- tetragonal Cu$_{3}$Ca$_{6}$N$_{5}$ (P4$_{2}$mc): r2SCAN average partial charge on calcium by Bader partitioning 1.43 e, average partial charge on copper by Bader partitioning 0.07 e, average partial charge on nitrogen by Bader partitioning -1.76 e
- monoclinic GaPt$_{3}$Ba$_{3}$ (C2/m): r2SCAN average partial charge on barium by Bader partitioning 1.23 e, average partial charge on platinum by Bader partitioning -1.33 e, average partial charge on gallium by Bader partitioning 0.31 e
- tetragonal Bi$_{4}$Mg$_{6}$Ba (I4/mmm): r2SCAN+rVV10 average partial charge on barium by Bader partitioning 1.27 e, average partial charge on magnesium by Bader partitioning 1.42 e, average partial charge on bismuth by Bader partitioning -2.45 e
- tetragonal Pt$_{6}$ZrSc (P4/mmm): r2SCAN average partial charge on scandium by Bader partitioning 1.73 e, average partial charge on zirconium by Bader partitioning 1.96 e, average partial charge on platinum by Bader partitioning -0.61 e
- Sc8Ag2Zn (C2/m): r2SCAN average partial charge on scandium by Bader partitioning 1.17 e, average partial charge on silver by Bader partitioning -3.09 e, average partial charge on zinc by Bader partitioning -3.20 e
- CsSrCrF6 (Imma): r2SCAN+U average partial charge on cesium by Bader partitioning 0.94 e, average partial charge on strontium by Bader partitioning 1.73 e, average partial charge on chromium by Bader partitioning 2.06 e, average partial charge on fluorine by Bader partitioning -0.79 e
- tetragonal GaInYLa (P4mm): r2SCAN average partial charge on lanthanum by Bader partitioning 1.16 e, average partial charge on yttrium by Bader partitioning 1.46 e, average partial charge on indium by Bader partitioning -1.23 e, average partial charge on gallium by Bader partitioning -1.39 e
- ZrCu5Al7 (Imm2): r2SCAN average partial charge on zirconium by Bader partitioning 1.25 e, average partial charge on copper by Bader partitioning -1.43 e, average partial charge on aluminum by Bader partitioning 0.84 e
- tetragonal In$_{4}$Au$_{4}$Ba (P4$_{2}$/nmc): r2SCAN average partial charge on barium by Bader partitioning 1.40 e, average partial charge on gold by Bader partitioning -0.91 e, average partial charge on indium by Bader partitioning 0.56 e
- Sr2TiPt4Ge3 (P-4m2): r2SCAN average partial charge on strontium by Bader partitioning 1.40 e, average partial charge on titanium by Bader partitioning 1.39 e, average partial charge on platinum by Bader partitioning -1.21 e, average partial charge on germanium by Bader partitioning 0.21 e
- rhombohedral V$_{2}$CS (R$\bar{3}$m): r2SCAN average partial charge on vanadium by Bader partitioning 1.45 e, average partial charge on carbon by Bader partitioning -1.79 e, average partial charge on sulfur by Bader partitioning -1.11 e
- tetragonal ordered Ba$_{2}$Mg$_{0.5}$Cd$_{0.5}$ (P4/mmm): r2SCAN average partial charge on barium by Bader partitioning 0.73 e, average partial charge on magnesium by Bader partitioning -1.34 e, average partial charge on cadmium by Bader partitioning -1.57 e
- tetragonal Zn$_{2}$IrMo (P4mm): r2SCAN average partial charge on molybdenum by Bader partitioning 0.63 e, average partial charge on iridium by Bader partitioning -0.81 e, average partial charge on zinc by Bader partitioning 0.09 e
- orthorhombic Mo$_{6}$Ta$_{5}$Ti (Immm): r2SCAN average partial charge on titanium by Bader partitioning 1.20 e, average partial charge on tantalum by Bader partitioning 0.51 e, average partial charge on molybdenum by Bader partitioning -0.63 e
- La2VN3 (Immm): r2SCAN average partial charge on lanthanum by Bader partitioning 1.80 e, average partial charge on vanadium by Bader partitioning 1.37 e, average partial charge on nitrogen by Bader partitioning -1.66 e
- orthorhombic Ag$_{2}$CsSbSe$_{4}$ (I222): r2SCAN+rVV10 average partial charge on cesium by Bader partitioning 0.79 e, average partial charge on silver by Bader partitioning 0.29 e, average partial charge on antimony by Bader partitioning 1.20 e, average partial charge on selenium by Bader partitioning -0.65 e
- orthorhombic Rh$_{2}$Se (Cmcm): r2SCAN+rVV10 average partial charge on rhodium by Bader partitioning 0.05 e, average partial charge on selenium by Bader partitioning -0.09 e
- orthorhombic Rh$_{2}$LaO$_{5}$ (Pnma): r2SCAN average partial charge on lanthanum by Bader partitioning 2.18 e, average partial charge on rhodium by Bader partitioning 1.48 e, average partial charge on oxygen by Bader partitioning -1.03 e
- La6SbAs2Se3 (C2/m): r2SCAN+rVV10 average partial charge on lanthanum by Bader partitioning 1.60 e, average partial charge on antimony by Bader partitioning -1.65 e, average partial charge on arsenic by Bader partitioning -1.80 e, average partial charge on selenium by Bader partitioning -1.45 e
- monoclinic CuHP$_{2}$O$_{6}$ (C2/c): r2SCAN+rVV10 average partial charge on copper by Bader partitioning 0.75 e, average partial charge on hydrogen by Bader partitioning 0.69 e, average partial charge on phosphorus by Bader partitioning 3.88 e, average partial charge on oxygen by Bader partitioning -1.53 e
- hexagonal Al$_{3}$CuNi$_{2}$Zr$_{3}$ (P$\bar{6}$2m): r2SCAN average partial charge on zirconium by Bader partitioning 1.48 e, average partial charge on nickel by Bader partitioning -2.03 e, average partial charge on copper by Bader partitioning -2.74 e, average partial charge on aluminum by Bader partitioning 0.78 e
- monoclinic C$_{14}$H$_{8}$N$_{2}$S$_{2}$ (P2$_{1}$/c): r2SCAN+rVV10 average partial charge on carbon by Bader partitioning 0.10 e, average partial charge on hydrogen by Bader partitioning 0.07 e, average partial charge on nitrogen by Bader partitioning -1.26 e, average partial charge on sulfur by Bader partitioning 0.31 e
- tetragonal AmAcB$_{12}$ (P4/mmm): r2SCAN average partial charge on actinium by Bader partitioning 1.93 e, average partial charge on americium by Bader partitioning 1.52 e, average partial charge on boron by Bader partitioning -0.29 e
- monoclinic Ti$_{6}$NS$_{2}$ (C2/m): r2SCAN average partial charge on titanium by Bader partitioning 0.91 e, average partial charge on nitrogen by Bader partitioning -1.89 e, average partial charge on sulfur by Bader partitioning -1.79 e